Nb5VMo2 (space group C2, #5) | r2SCAN+rVV10 | volume of the conventional unit cell (Z = 2): 266.7 Å³ | volume per atom: 16.67 Å³